Simulation summary

According to r2SCAN, HfCo3Si2 in C2/m has a volume of the unit cell of 454.3 Å³ and a number of formula units Z of 6.

According to PBEsol, Ti3Zr3N4 in Cm has a volume of the unit cell of 255.0 Å³, a number of formula units Z of 2 and a volume per atom of 12.75 Å³.

At the PBEsol level, Ag4SiGeSe6 in Cm shows a volume of the unit cell of 588.8 Å³, a number of formula units Z of 2 and a volume per atom of 24.54 Å³.

At the rev-vdW-DF2 level, AsTe2 in C2/m shows a volume of the unit cell (Z = 8) of 735.3 Å³.

According to r2SCAN+U, NiTi2O5 in Cmcm has a volume of the unit cell (32 atoms) of 362.9 Å³ and a volume per atom of 11.34 Å³.

According to PBE+D3, Sb2O5 in C2/c has a volume of the unit cell (28 atoms) of 330.1 Å³.

According to PBE+U, Bi2Cr4O9 in Pbam has a volume of the unit cell (30 atoms) of 414.6 Å³.

According to r2SCAN+rVV10, Ba2SnBr in C2/m has a volume of the unit cell (Z = 4) of 631.4 Å³ and a volume per atom of 39.46 Å³.

At the PET-MAD-S 1.6 (machine-learned potential) level, Ga4Al4N7Sb in Pm shows a volume of the unit cell of 207.5 Å³ and a number of formula units Z of 1.

At the r2SCAN level, PtAu2O5 in P-1 shows a volume of the unit cell (Z = 2) of 200.5 Å³.

At the SevenNet-l3i5 (machine-learned potential) level, HfGe2TiO8 in C2/m shows a volume of the unit cell of 257.0 Å³ and a number of atoms in the cell of 24.

According to AM05, CuCd2AlS4 in I-4 has a volume of the unit cell of 340.4 Å³ and a number of formula units Z of 2.

According to HSE06, FeSi-type CrGe (remark: doubtful) has a volume of the unit cell of 128.9 Å³ and a number of formula units Z of 4.

At the r2SCAN level, AcMoO4Br in C2/m shows a volume of the unit cell (28 atoms) of 600.9 Å³.

At the r2SCAN level, Zr2Cu3Al3 in Im-3m shows a volume of the unit cell (32 atoms) of 512.0 Å³.

According to r2SCAN+rVV10, GeBiSbSe4 in Cm has a volume of the unit cell (14 atoms) of 373.6 Å³.

According to SOGGA, BaAgSn in P4/nmm has a volume of the unit cell of 178.6 Å³ and a number of atoms in the cell of 6.

At the r2SCAN+rVV10 level, K2BeSi5S12 in P1 shows a volume of the unit cell (Z = 1) of 432.8 Å³.

According to HSE06, Na3SeH in Pm-3m has a volume of the unit cell of 91.94 Å³ and a number of atoms in the cell of 5.

At the PBE+D3(BJ) level, Ta3Br8 in P-3m1 shows a volume of the unit cell (22 atoms) of 556.4 Å³.

At the PBEsol level, Sn4As7N in R3 shows a volume of the unit cell (hexagonal axes, Z = 3) of 802.5 Å³ and a volume per atom of 22.29 Å³.

According to r2SCAN, LaCeIr4P4 in P4mm has a volume of the unit cell (10 atoms) of 167.6 Å³.

According to HSE06, LaSc2N in R-3m has a volume of the unit cell (hexagonal axes) of 248.9 Å³ and a number of atoms in the cell of 12.

According to PBE, TiV2NbO8 in C2/m has a volume of the unit cell of 258.3 Å³, a number of formula units Z of 2 and a volume per atom of 10.76 Å³.